First-principles data

hybrid DFT (HSE06) run on Cu2ZnGe0.875Sn0.125S4 in I-42m, No. 121, random mixed crystal finished: theoretical bowing parameter b of the energy gap = 0.12 eV